Calculated properties

With r²SCAN+U+rVV10, we obtain for CoAu2F8 (C2/m, monoclinic) an incompressibility of 74 GPa.
Calculations on NbVCo2Ge2 (Pm, monoclinic) with r²SCAN shifted to the HSE06 gap yield a calculated offset of the absorption onset above the band gap of 0.54 eV, a direct optical absorption onset E_onset at 10 μm⁻¹ of 2.28 eV, a linear absorption coefficient (direct transitions, 589 nm) of 1.4 per μm and a photovoltaic efficiency limit of a 0.5 μm film from direct optical transitions of 16.4 %.